Compound  Symmetry  System  Theory  Remark  Result  measured
Fe3B7O13Cl  R3c  -  r2SCAN+U  -  largest spin magnetic moment in an atom-centered sphere 3.42 Bohr magnetons; splitting between spin-up and spin-down bands averaged over the top 1 eV of filled states 0.000 eV; average spin splitting in the lowest 1 eV of unoccupied states 0.00 eV; E(best non-AM order) − E(best AM order) 0.8 meV per magnetic atom  -
amorphous Ga2O3  -  Ti on Ga's site, mean over sites  hybrid DFT (HSE06)  this method missed its lab check; a learned potential made the glass  vertical (Franck–Condon) 0 → +1 transition level above the VBM 2.46 eV; E_CBM − ε_vert(0→+1) 1.29 eV  -
Ba2BiInSe5  Cmc21  on the r2SCAN+rVV10 structure  an optimally tuned hybrid with spin-orbit coupling  -  computed band gap 1.90 eV  band gap = 1.4 eV
Sc4Rh2PtGa  R-3m  -  DFT (r2SCAN)  -  Drude plasma energy ħΩ_p 4.96 eV; Fermi velocity vF (rms) 6.00 ×10⁵ m/s; electrical resistivity times electron MFP 12.7 ×10⁻¹⁶ Ω m²; minimum plasma frequency 4.92 eV; maximum Drude plasma frequency 5.03 eV; best-axis ρλ 12.2 ×10⁻¹⁶ Ω m²  -
CuAgGa2Se4  #5  -  DFT (r2SCAN)  -  cell volume per atom 23.3 A^3/atom  -
ordered Hg0.5Cd0.5Se(100) slab  #122  -  r2SCAN+rVV10  -  surface energy σ 0.40 J/m2  -
NiAlO2(OH)2  #26  -  r2SCAN+U  the magnetic order is undecided  magnetic moment 0.00 μB per atom  -
BSeS  #2  -  r2SCAN+rVV10  -  energy above the ground-state hull 74 meV/atom; cohesive energy 4.28 eV/atom; density 2.99 g/cm^3  -
Cs3NaTe4  Immm  -0.8% uniaxial strain along [001]  hybrid DFT (HSE06)  -  cell volume per atom 49.7 A^3/atom  -
CaZn(SO4)2  #12  -  DFT (r2SCAN)  -  incompressibility 65 GPa  -
Zr2PdMn3Al2  P3m1  -  hybrid DFT (HSE06)  -  electronic density of states near the Fermi level (within about 0.2 eV) 0.353 states/eV per atom; spin polarization ratio near the Fermi energy 1.19 %; highest spin magnetic moment among all atomic sites 4.332 Bohr magnetons  -
Sc4SnTe4  #12  -  r2SCAN+rVV10  -  formation enthalpy -1.27 eV/atom  -
WO2Cl2  -  S(Cl) in a sheet, with 25% sulfur  HISS  doubtful  electron affinity χ 6.65 eV  -
orthorhombic platinum silicide (100) on an orthorhombic titanium monoboride (001) substrate  -  -  r2SCAN+rVV10  -  ideal work of separation 3.79 J/m2; shortest film–substrate distance 1.94 angstrom; contact potential across the interface 1.20 eV  -
LiCaN  #62  -  DFT (r2SCAN)  -  N a-axis RMS displacement at 298 K 0.090 angstrom; rms displacement of N along the b axis at 298 K 0.083 angstrom; rms displacement of N along c at 298 K 0.086 angstrom  -
Sc6Ru2Al  #71  -  DFT (r2SCAN)  -  resistivity–mean free path product along the worst axis 39.4 ×10⁻¹⁶ Ω m²  -
Sr3Cr2MoO9  #164  -  r2SCAN+U  -  energy above the ground-state hull 0.0 meV/atom; density 5.66 g/cm^3  -
TaO(AsO4)  #85  -  DFT (r2SCAN)  -  frequency of the highest phonon mode 1027 cm⁻¹; frequency of the highest longitudinal optical (LO) mode at the Γ point 1023 cm⁻¹; mean vibrational frequency 416 cm⁻¹; θD (from mean phonon frequency) 799 K; largest gap in the phonon spectrum 97 cm⁻¹; zero-point vibrational energy (ZPVE) 77.4 meV/atom  -
rutile VO2  #136  -  LDA (VWN)  -  magnetic moment 0.31 μB per atom  -
NbMoCo6  Pmm2  -  DFT (r2SCAN)  -  Nb 4d partial density of states at the Fermi level per eV per Nb atom 0.40; Mo 4d partial density of states at the Fermi level per eV per Mo atom 0.54; Co 3d partial density of states at the Fermi level per eV per Co atom 0.48  -
Cs3ClF6  #71  -  r2SCAN shifted to the HSE06 gap  -  RI at 589 nm (along a) 1.46; nb(589 nm) 1.66; refractive index at 589 nm for light polarized along c 1.66  -
CuAuGa2S4  #82  -  hybrid DFT (HSE06)  -  computed direct band gap 1.63 eV; computed band-gap energy (incl. SOC) 1.59 eV; computed smallest same-k valence-to-conduction gap with SOC 1.59 eV  -
amorphous Si20.1Al10.8B5O64  -  -  r2SCAN+rVV10  a learned potential made the glass; this method failed its lab check; its conductivities tend to be low  vibrational thermal conductivity at 100 K in the Allen–Feldman model 0.447 W/m·K; vibrational thermal conductivity at 150 K in the Allen–Feldman model 0.627 W/m·K; vibrational thermal conductivity at 200 K in the Allen–Feldman model 0.754 W/m·K; vibrational thermal conductivity at 250 K in the Allen–Feldman model 0.847 W/m·K; vibrational thermal conductivity at 400 K in the Allen–Feldman model 1.01 W/m·K; vibrational thermal conductivity at 500 K in the Allen–Feldman model 1.07 W/m·K  -
Hf5Co4Pd(101) slab  #123  9.2 Å thick film  DFT (PBEsol)  -  electron work function 4.13 eV  -
MnAgAl2  #123  -  DFT (r2SCAN)  -  incompressibility 107 GPa  -
HfTi3C2S2  #156  -  DFT (r2SCAN)  -  reflectance at a wavelength of 450 nm 34 %; reflectance at a wavelength of 550 nm 43 %; reflectance at a wavelength of 633 nm 49 %; reflectance at a wavelength of 650 nm 50 %  -
Sr2Mg(BO3)2(11-2) slab  #12  outermost layer 2 O, subsurface Sr, from the bulk band edges  hybrid DFT (HSE06)  -  surface IP 6.31 eV  -
La8CoNiPt2  #10  -  DFT (r2SCAN)  -  resistivity–mean free path product along the worst axis 40.7 ×10⁻¹⁶ Ω m²; charge-current spin polarization Pj -20 %  -
Rb3TlTh2Se6  #12  -  r2SCAN+rVV10  -  formation enthalpy -1.66 eV/atom  -
Ca3BN3  #176  -  DFT (r2SCAN)  without LO-TO splitting  highest Γ-point phonon frequency 865 cm⁻¹  -
ScIrCoAl  #216  -  DFT (PBEsol)  without LO-TO splitting  highest Γ-point phonon frequency 322 cm⁻¹  -
Cs2HgHfCl6  R-3m  -  r2SCAN+rVV10  -  cell volume per atom 38.9 A^3/atom  -